{"compound": "Rb2TeBr6 (rubidium hexabromotellurate(IV))", "space_group": "#87", "method": "HSE06 hybrid DFT", "calculated min. direct gap [eV]": 3.044}
{"compound": "RbVF4", "space_group": "Cmmm", "method": "r²SCAN+U", "convex hull distance ΔE_hull [meV atom⁻¹]": 28, "density ρ [g/cm3]": 3.61}
{"compound": "Ni2ZnAl2", "space_group": "#127", "method": "r2SCAN meta-GGA", "electronic DOS at the Fermi energy [per eV per atom]": 0.22}
{"compound": "Sr2NiMoO6", "space_group": "I4/m", "system": "neutral O vacancy, site 8h at 0.22 0.29 0, O-rich", "method": "r²SCAN+U", "variation of the total magnetic moment [μ_B]": 0.0}
{"compound": "F-43m InAs(110) on Pnma SrGd2O4(001)", "method": "r²SCAN+rVV10", "work of separation (WoS) [J/m²]": 0.66, "shortest interfacial contact distance [Å]": 1.88, "interfacial dipole [eV]": 1.22}
{"compound": "Ba2CuGe2O7", "space_group": "#113", "method": "r²SCAN shifted to the HSE06 gap", "real part of the refractive index at 589 nm with the electric field perpendicular to c": 1.75, "real part of the refractive index for E ∥ c at 589 nm": 1.72}
{"compound": "Y3Pt4In7", "space_group": "#12", "method": "r2SCAN meta-GGA", "plasma energy [eV]": 3.55, "rms band velocity at the Fermi level [×10⁵ m/s]": 5.50, "figure of merit ρ0λ [×10⁻¹⁶ Ω m²]": 22.6, "plasma frequency along the direction where it is lowest [eV]": 2.53, "largest principal value of ωp [eV]": 4.87, "best-axis ρλ [×10⁻¹⁶ Ω m²]": 12.1}
{"compound": "VInO2", "space_group": "#166", "method": "PBEsol+SOC", "magnetization M [Bohr magnetons per atom]": 0.44}
{"compound": "PaHI2", "space_group": "R3m", "method": "r²SCAN+rVV10", "E_exfol [meV/Å²]": 16.2, "energy of exfoliation [meV atom⁻¹]": 56, "monolayer work function [eV]": 3.55, "single-layer total magnetization [μB per formula unit]": 2}
{"compound": "CsGeTeS2", "space_group": "#1", "method": "DFT (PBEsol)", "remark": "doubtful", "low-frequency dielectric constant": 12.1}
{"compound": "In2TeSe2", "space_group": "I41md", "method": "r²SCAN and r²SCAN+rVV10", "refractive index n⊥ for polarisation normal to c": 2.467, "refractive index for polarisation parallel to the c-axis": 2.387}
{"compound": "Ca3Cu10N6", "space_group": "Cmmm", "method": "the learned potential PET-MAD, at its own relaxed structure and not DFT's", "mean atomic volume of the MLFF-optimized structure [Å³ per atom]": 12.62, "formation energy from a machine learning potential at its own optimized geometries [eV per atom]": -0.114, "ML-potential decomposition energy (negative if stable, all structures relaxed with the same potential) [meV atom⁻¹]": 198}